DFT results

With VASP (PBE), we obtain for C-face 3C-SiC(111) terminated with 2/3 H and 1/3 F under −0.5% strain a grafting energy of 0.476 eV per site.